Computed values

| Crystal | Space group | Functional | Formation enthalpy [eV atom⁻¹] |
|---|---|---|---|
| CeSb5 | C2/m | r2SCAN | -0.25 |